{"formula": "ScOs (B2) at Os richness 0.3", "xc": "VASP (PBEsol)", "mean work function [eV]": 2.96, "average surface stress f [N/m]": -0.223}